Computed values

PET-MAD-S 1.6 (machine-learned potential) predicts that monoclinic SrV2O6 (C2/m) has a unit cell volume of 235.6 Å³ and a number of atoms in the cell of 18.

DFT-r2SCAN gives rhombohedral Hg3BeTe4 (R3m) a unit cell volume (hexagonal axes) of 774.5 Å³ and a number of formula units Z of 3.

DFT-r2SCAN gives monoclinic CaAl2TaS6 (P21) a unit cell volume (Z = 8) of 1904 Å³.

EAM (force field) gives monoclinic AuCu2 (C2/m) a unit cell volume of 164.2 Å³ and a number of atoms in the cell of 12.

SevenNet-0+D3(BJ) (machine-learned potential) predicts that stannite Cu2CdSiTe4 has a unit cell volume of 434.7 Å³ and a number of atoms in the cell of 16.

DFT-PBEsol predicts that tetragonal Nb7Cr (I4/mmm) has a unit cell volume (16 atoms) of 267.4 Å³.

mBEEF gives hexagonal KCoO2 (P63/mmc) a unit cell volume of 89.92 Å³ and a number of formula units Z of 2.

DFT-PBE predicts that orthorhombic V9TlGe2 (Pmmm) has a unit cell volume (Z = 2) of 341.8 Å³.

DFT-r2SCAN predicts that thoreaulite (SnTa2O6) has a unit cell volume of 466.9 Å³ and a number of atoms in the cell of 36.

r2SCAN+U gives trigonal RbPuVCl6 (P-31c) a unit cell volume (Z = 2) of 585.4 Å³.

DFT-PBEsol predicts that orthorhombic Ag2InCl3 (Immm) has a unit cell volume (12 atoms) of 290.4 Å³ and a volume per atom of 24.20 Å³.

DFT-PBEsol gives Au3ZnGa2 (P4/mmm) a unit cell volume of 98.41 Å³ and a number of atoms in the cell of 6.

MACE-MPA-0 (machine-learned potential) gives rhombohedral Hg4SSe3 (R3m) a unit cell volume (hexagonal axes) of 721.7 Å³, a number of formula units Z of 3 and a volume per atom of 30.07 Å³.

DFT-PBEsol predicts that tetragonal Pd8Zn (I4/mmm) has a unit cell volume (Z = 2) of 258.8 Å³ and a volume per atom of 14.38 Å³.

MACE-MPA-0 (machine-learned potential) predicts that CrNi6As (P4/mmm) has a unit cell volume (8 atoms) of 91.45 Å³ and a volume per atom of 11.43 Å³.

DFT-PBEsol gives monoclinic BaCa5O6 (C2/m) a unit cell volume of 355.5 Å³ and a number of atoms in the cell of 24.